DFT results

r²SCAN run on Ti2SiN in P63/mmc finished: lowest antisite pair formation energy = 3.86 eV
r²SCAN run on orthorhombic ZrPr2S5 in Pnma, elements: metals finished: lowest antisite pair formation energy = 1.62 eV